Computed values

Electrons as charge carriers in F2 Mg1 (space group Pa-3) was studied in HSE06 + spin-orbit coupling, where its thermopower at room temperature for a doping level of 1e+18 cm⁻³ equals -406 uV/K, its thermopower at room temperature for a doping level of 1e+19 cm⁻³ equals -215 uV/K and its thermopower at room temperature for a doping level of 1e+20 cm⁻³ equals -69 uV/K.
Electrons as charge carriers in Bi1 K1 Li6 O6 (space group R-3m) was studied in r²SCAN + spin-orbit coupling, where its thermopower at room temperature for a doping level of 1e+18 cm⁻³ equals -417 uV/K, its thermopower at room temperature for a doping level of 1e+19 cm⁻³ equals -225 uV/K, its thermopower at room temperature for a doping level of 1e+20 cm⁻³ equals -76 uV/K and its thermopower at room temperature for a doping level of 1e+21 cm⁻³ equals -18 uV/K.
Within HSE06 + spin-orbit coupling, electrons as charge carriers in B1 LaP is found to have a thermopower at room temperature for a doping level of 1e+18 cm⁻³ of -165 uV/K, a thermopower at room temperature for a doping level of 1e+19 cm⁻³ of -188 uV/K and a thermopower at room temperature for a doping level of 1e+20 cm⁻³ of -65 uV/K.
Electrons as charge carriers in huntite-type DyAl₃(BO₃)₄ was studied in hybrid DFT (HSE06), where its thermopower at room temperature for a doping level of 1e+18 cm⁻³ equals -679 uV/K, its thermopower at room temperature for a doping level of 1e+19 cm⁻³ equals -481 uV/K, its thermopower at room temperature for a doping level of 1e+20 cm⁻³ equals -286 uV/K and its thermopower at room temperature for a doping level of 1e+21 cm⁻³ equals -109 uV/K.
P-type conduction in Cu2 O2 Se1 Te1 Y2 (space group P4mm) was studied in r²SCAN + spin-orbit coupling, where its thermopower at room temperature for a doping level of 1e+18 cm⁻³ equals 480 uV/K, its thermopower at room temperature for a doping level of 1e+19 cm⁻³ equals 292 uV/K, its thermopower at room temperature for a doping level of 1e+20 cm⁻³ equals 158 uV/K and its thermopower at room temperature for a doping level of 1e+21 cm⁻³ equals 85 uV/K.
Within HSE06 + spin-orbit coupling, holes in Ca2ZrSnO6 (space group R3) (remark: The holes are so heavy that they may hop rather than move in bands, which the calculation assumes) is found to have a thermopower at room temperature for a doping level of 1e+18 cm⁻³ of 815 uV/K, a thermopower at room temperature for a doping level of 1e+19 cm⁻³ of 616 uV/K, a thermopower at room temperature for a doping level of 1e+20 cm⁻³ of 418 uV/K and a thermopower at room temperature for a doping level of 1e+21 cm⁻³ of 223 uV/K.
P-type conduction in Al4 Ba1 O7 (space group Pnma) was studied in HSE06 + spin-orbit coupling (remark: The holes are so heavy that they may hop rather than move in bands, which the calculation assumes), where its thermopower at room temperature for a doping level of 1e+18 cm⁻³ equals 764 uV/K, its thermopower at room temperature for a doping level of 1e+19 cm⁻³ equals 566 uV/K, its thermopower at room temperature for a doping level of 1e+20 cm⁻³ equals 368 uV/K and its thermopower at room temperature for a doping level of 1e+21 cm⁻³ equals 176 uV/K.
Within HSE06 + spin-orbit coupling, electrons as charge carriers in F8 I2 Pb5 (space group R3m) is found to have a thermopower at room temperature for a doping level of 1e+18 cm⁻³ of -629 uV/K, a thermopower at room temperature for a doping level of 1e+19 cm⁻³ of -430 uV/K, a thermopower at room temperature for a doping level of 1e+20 cm⁻³ of -232 uV/K and a thermopower at room temperature for a doping level of 1e+21 cm⁻³ of -40 uV/K.
Within HSE06 + spin-orbit coupling, electrons as charge carriers in Be1 Mg1 P4 Sn2 (space group I-4) is found to have a thermopower at room temperature for a doping level of 1e+18 cm⁻³ of -421 uV/K, a thermopower at room temperature for a doping level of 1e+19 cm⁻³ of -237 uV/K, a thermopower at room temperature for a doping level of 1e+20 cm⁻³ of -122 uV/K and a thermopower at room temperature for a doping level of 1e+21 cm⁻³ of -56 uV/K.
Within r²SCAN + spin-orbit coupling, p-type conduction in Nb2 O15 P4 (space group P2₁) (remark: The holes are so heavy that they may hop rather than move in bands, which the calculation assumes) is found to have a thermopower at room temperature for a doping level of 1e+18 cm⁻³ of 748 uV/K, a thermopower at room temperature for a doping level of 1e+19 cm⁻³ of 550 uV/K, a thermopower at room temperature for a doping level of 1e+20 cm⁻³ of 351 uV/K and a thermopower at room temperature for a doping level of 1e+21 cm⁻³ of 146 uV/K.
Electrons in Mg2C3 (space group Pnnm) was studied in HSE06 + spin-orbit coupling, where its thermopower at room temperature for a doping level of 1e+18 cm⁻³ equals -483 uV/K, its thermopower at room temperature for a doping level of 1e+19 cm⁻³ equals -287 uV/K, its thermopower at room temperature for a doping level of 1e+20 cm⁻³ equals -116 uV/K and its thermopower at room temperature for a doping level of 1e+21 cm⁻³ equals -28 uV/K.
Within r²SCAN + spin-orbit coupling, p-type conduction in Ba5 In4 S7 Te4 (space group Imm2) is found to have a thermopower at room temperature for a doping level of 1e+18 cm⁻³ of 475 uV/K, a thermopower at room temperature for a doping level of 1e+19 cm⁻³ of 277 uV/K, a thermopower at room temperature for a doping level of 1e+20 cm⁻³ of 94 uV/K and a thermopower at room temperature for a doping level of 1e+21 cm⁻³ of 21 uV/K.
P-type conduction in B1 La3 O9 Te1 (space group P6₃) was studied in HSE06 + spin-orbit coupling (remark: The holes are so heavy that they may hop rather than move in bands, which the calculation assumes), where its thermopower at room temperature for a doping level of 1e+18 cm⁻³ equals 781 uV/K, its thermopower at room temperature for a doping level of 1e+19 cm⁻³ equals 583 uV/K, its thermopower at room temperature for a doping level of 1e+20 cm⁻³ equals 384 uV/K and its thermopower at room temperature for a doping level of 1e+21 cm⁻³ equals 190 uV/K.
Within r²SCAN + spin-orbit coupling, p-type conduction in Mg1 O10 P2 Ti2 (space group P2₁/c) is found to have a thermopower at room temperature for a doping level of 1e+18 cm⁻³ of 731 uV/K, a thermopower at room temperature for a doping level of 1e+19 cm⁻³ of 533 uV/K, a thermopower at room temperature for a doping level of 1e+20 cm⁻³ of 337 uV/K and a thermopower at room temperature for a doping level of 1e+21 cm⁻³ of 156 uV/K.
Electrons as charge carriers in Br6 Ca1 Rb4 (space group R-3c) was studied in r²SCAN + spin-orbit coupling, where its thermopower at room temperature for a doping level of 1e+18 cm⁻³ equals -368 uV/K, its thermopower at room temperature for a doping level of 1e+19 cm⁻³ equals -181 uV/K and its thermopower at room temperature for a doping level of 1e+20 cm⁻³ equals -53 uV/K.
Electrons as charge carriers in As1 Te1 Y1 (space group Pnma) was studied in r²SCAN + spin-orbit coupling (remark: The undoped crystal's own electrons and holes change the coefficient by 10 μV/K or more up to 10²⁰ per cm³ at 300 K, up to 10²⁰ at 600 K and up to 10²⁰ at 900 K, and the second set's often at heavier doping and lower temperature too. Those values hang on the overlap, and on giving electrons and holes the same relaxation time. r2SCAN can close a real gap. HSE06 gives these bands no gap), where its thermopower at room temperature for a doping level of 1e+18 cm⁻³ equals -5 uV/K, its thermopower at room temperature for a doping level of 1e+19 cm⁻³ equals -5 uV/K and its thermopower at room temperature for a doping level of 1e+21 cm⁻³ equals -21 uV/K.